DFT results

GGA-PBE gives PbCdSSe (Pmm2, #25) a unit-cell volume (Z = 1) of 109.9 Å³ and a volume per atom of 27.48 Å³. PET-OMat-S (machine-learned potential) gives Ni2GeSi (Pmc21) a unit-cell volume (8 atoms) of 103.1 Å³. HSE06+D3 predicts that BaPb2I6 (P-6m2, #187) has a volume of the conventional unit cell (9 atoms) of 398.7 Å³ and a volume per atom of 44.30 Å³. PBE0 gives Ga4Al4NAs7 (R3m, #160) a cell volume (hexagonal axes, 48 atoms) of 1025 Å³ and a volume per atom of 21.35 Å³. HSE predicts that CaMgAgAuZn (C2221, #20) has a volume of the conventional unit cell (Z = 4) of 435.8 Å³. r²SCAN predicts that CaPbMo2O8 (I-4, #82) has a unit cell volume of 335.8 Å³ and a number of atoms in the cell of 24. r2SCAN+rVV10 predicts that AgAuSe2 (C2/m) has a volume of the conventional unit cell (Z = 2) of 178.2 Å³ and a volume per atom of 22.27 Å³. HSE gives GaB4As2P2Sb (P1, #1) a volume of the unit cell (Z = 1) of 150.3 Å³ and a volume per atom of 15.03 Å³.